tetragonal CaMg₈Ir₄ in I4/mmm by r2SCAN -> elastic stiffness C11 174 GPa, elastic stiffness C12 35.2 GPa, elastic stiffness C13 61.4 GPa, elastic stiffness C33 177 GPa, elastic stiffness C44 30.3 GPa, elastic stiffness C66 29.9 GPa
Y2RuAuAl4 in Amm2 by r2SCAN -> computed E_g (with SOC) 0.00 eV
orthorhombic VW₂Al in Ama2 by r2SCAN -> shear modulus μ 129 GPa, Young's modulus E 328 GPa, Poisson ratio (ν) 0.27, calculated density 12.5 g/cm³, bulk modulus under hydrostatic loading 237 GPa, universal elastic anisotropy (A_U) 0.28
triclinic Mg₁₁Cd₅In₂Se₁₈ in P1, ISPIN = 1 by HSEsol -> computed E_g 0.90 eV
tetragonal Ba₂Cu₃GaSn₄ in P4̄m2 by r2SCAN -> perceptual lightness L* 76, color coordinate a* -1, colour coordinate b* 1, C*_ab 1
orthorhombic In₁₀Si₂O₁₉ in Cmc2₁ by the study of doping limits (r²SCAN, against HSE06's band edges) -> p-type Fermi-level pinning energy above the valence-band maximum 3.04 eV
triclinic Sr₁₆V₁₂O₃₉ in P1 by r²SCAN+U -> 3d-projected electron count per V site in the occupied bands 3.0, occupied V 3d band centre relative to the VBM -3.80 eV, 2p-projected electron count per O site in the occupied bands 5.1, occupied O 2p band centre relative to the VBM -3.86 eV
monoclinic InCrSe₃ in P2₁/m by r²SCAN+rVV10 -> density of states effective mass of holes 1.3 m₀, 300 K effective density of valence-band states N_V 3.5e+19 cm⁻³, energy separation to the next valence band of the same spin 0.26 eV
orthorhombic Ba₂Cu₃Si₅ in Ibam by r2SCAN -> optical dielectric constant (real part, 633 nm) 3.2, imaginary part of the dielectric constant at a wavelength of 633 nm 18
Rb2VS3 in C2/m by r²SCAN+rVV10 -> average QTAIM atomic volume of Rb 28.5 Å^3, average QTAIM atomic volume of V 10.4 Å^3, average QTAIM atomic volume of S 36.4 Å^3
Rb2CeI4Cl2 in C2/m by r²SCAN+rVV10 -> E_above_hull 59 meV/atom, cohesive energy (E_coh) 3.39 eV/atom, calculated density 4.20 g/cm³, spin-orbit-corrected formation energy per atom -1.787 eV/atom
tetragonal NaIn₃P₂Te₂ in P4̄m2, keeping the NaIn₃P₂Se₂ lattice by HSE06 -> computed E_g 1.60 eV
rhombohedral GaCrV₃Se₈ in R3m by r2SCAN -> elastic stiffness C11 113 GPa, elastic stiffness C12 36.4 GPa, elastic stiffness C13 31.3 GPa, elastic stiffness C33 121 GPa, elastic stiffness C44 28.9 GPa, elastic stiffness C14 6.4 GPa
orthorhombic Mg₃Zn₅Pt₄O₁₆ in Cmm2 by r2SCAN -> magnetization M 0.00 Bohr magnetons per atom
cubic Pd₁₂CuB₄ in Im3̄ by r2SCAN -> cell volume per atom 13.6 Å^3/atom
monoclinic Pd₄Ni₄Sn₃Ge in Cm by r2SCAN -> calculated density 9.911 g/cm³, average distance from each atom to its closest neighbor 2.505 Å, length of lattice vector a 7.675 Å, cell length b 7.464 Å, length of lattice vector c 7.080 Å, angle between the a and c axes of the conventional cell 115.9 deg
trigonal ordered Cd₀.₈₇₅Hg₀.₁₂₅Se in P3m1 by Stillinger-Weber (force field) -> cell volume per atom 27.7 Å^3/atom
trigonal RbGaSnF₆ in P3 by r2SCAN -> cell volume per atom 16.3 Å^3/atom
rhombohedral RuPt₂Au in R3̄m by r2SCAN -> optical dielectric constant (real part, 633 nm) -19, imaginary part of the dielectric constant at a wavelength of 633 nm 28
SrLaSbTe in R3m by r²SCAN+rVV10 shifted to the HSE06 gap -> computed offset of the absorption onset above the band gap 0.56 eV, direct absorption edge (α = 10 μm⁻¹) 1.73 eV, optical absorption coefficient for vertical transitions at a wavelength of 589 nm 19 per μm, ideal solar cell efficiency for a 0.5 μm thick absorber with direct absorption only 16.7 %
rhombohedral PbZrO₃ in R3̄c, sheared by +4.5% between the [11̄00] and [0001] axes by LDA -> m_e* 0.33 m₀
hexagonal Bi₂Si₃O₉ in P6₃/m, F_O center, Wyckoff 12i, x = 0.08, y = 0.66, z = 0.61, growth conditions giving the defect its lowest formation energy by r²SCAN with HSE06 band edges (remark: further charges may be stable) -> formation energy E_f of the defect with charge +1 for a Fermi level at the top of the valence band -1.84 eV, formation energy E_f of the defect with charge 0 for a Fermi level at the top of the valence band 2.31 eV, formation energy E_f of the defect with charge -1 for a Fermi level at the top of the valence band 6.28 eV
La2Y2PTeSe2 in P2/m, 2 + 2 superlattice by MACE-MPA-0 (machine-learned potential) -> K_0 67 GPa
rhombohedral Na₂Mn₃Cl₈ in R3̄m, (112̄3) surface, top layer 0.5 Cl (out of 2 Cl), then a half-occupied layer of Mn, 1.5 Cl (out of 2 Cl) and Cl by r²SCAN+U -> surface energy 0.25 J m-2
monoclinic Co₈O₂(AsO₆)(AsO₄)₂ in C2/m by HSE06 -> computed E_g 0.38 eV
monoclinic Tl₂VSe₂F in P2₁/m by r2SCAN -> site-resolved magnetic moment (V) 1.92 μB
triclinic C₁₂H₁₀Ho₂O₁₆ in P1̄ by HSE06 (remark: 4f levels left out) -> computed E_g 4.70 eV
rhombohedral KTlCu₂Cl₆ in R3̄ by r²SCAN+rVV10 -> m* of holes parallel to the (001) plane 4.0 m₀
CsZnI3 in Cmc21, at 3 GPa by PET-MAD-S 1.6 (machine-learned potential) -> cell volume per atom 36.4 Å^3/atom
tetragonal ordered Ta₀.₈Nb₀.₂W in P4/mmm by HSE06 -> ΔH_f -0.09 eV/atom
hexagonal Mg₁₄HfBi in P6̄m2 by r2SCAN -> unscreened intraband plasma energy 3.75 eV, minimum unscreened plasma energy over polarizations 3.03 eV, first (lowest) plasmon energy 11.52 eV, Q_LSP (−ε′/ε″) at 633 nm 0.84, opaque-surface solar absorptance α_sol 24 %, daylight transmission at 10 nm thickness 17 %
tetragonal NbCoGa₅ in P4/mmm by r2SCAN -> interband imaginary permittivity ε″ at 3 eV 13, interband imaginary permittivity ε″ at 5 eV 15